DFT results

| crystal | symmetry | theory | volume of the unit cell [Å³] | number of formula units Z |
|---|---|---|---|---|
| AgCuPdSn | Pm, #6 | PET-OMat-S (machine-learned potential) | 133.6 | 2 |